r2SCAN gives Ba3Ho4O9 (R32) (remark: 4f moments left out) a M_tot of 0.00 μB per formula unit.
r2SCAN predicts that Mn3CoRh2As3 (Amm2) has a M_tot of 10.40 μB per formula unit.
r2SCAN+rVV10 predicts that NaCuSe2 (Pnnm) has a M_tot of 0.00 μB per formula unit.
r2SCAN gives NbOsSn (F-43m) a M_tot of 0.00 μB per formula unit.
r2SCAN predicts that Li3Hf3N5 (R3m) has a M_tot of 0.00 μB per formula unit.
r2SCAN predicts that WRe3Al4 (P4mm) has a M_tot of 0.00 μB per formula unit.
r2SCAN predicts that Pd5S8 (F-43m) has a M_tot of 0.00 μB per formula unit.
r2SCAN+rVV10 predicts that Ta2Se3 (P2_1/m) has a M_tot of 0.00 μB per formula unit.
r2SCANh gives Y7NiNb8O32 (P1) (remark: the magnetic order is undecided) a M_tot of 3.00 μB per formula unit.
HSE06 gives Cd5Al2Te8 (I-4m2) a M_tot of 0.00 μB per formula unit.
r2SCAN predicts that SrCaAlTaO6 (F-43m) has a M_tot of 0.00 μB per formula unit.
r2SCAN predicts that Rb2PdI5 (C2/m) has a M_tot of 0.00 μB per formula unit.
r2SCAN+rVV10 predicts that AgPbBr3 (R3c) has a M_tot of 0.00 μB per formula unit.
r2SCAN predicts that DyRu2B (Pnma) (remark: 4f moments left out) has a M_tot of 0.00 μB per formula unit.
r2SCAN gives SrGeN2 (I-42d) a M_tot of 0.00 μB per formula unit.
r2SCAN+rVV10 predicts that ZnSO4 (I-4) has a M_tot of 0.00 μB per formula unit.